formula; symmetry; method; result
tetragonal AuPd₂Lu; P4₂/mmc, No. 131; r²SCAN; formation energy -0.9 eV/atom
SrLaCd2Ge2; P-3m1; PBEsol; "phonon-limited resistivity at 300 K along the best direction 85.88 μΩ cm; ratio of the highest to the lowest resistivity by direction 2.16; phonon-limited resistivity at 77 K by Ziman's formula 23.69 μΩ cm; rise of the phonon-limited resistivity with temperature at 300 K 0.34 % per K; Drude lifetime of the electrons at 300 K 7.4 fs; plasma energy in PBEsol 2.51 eV"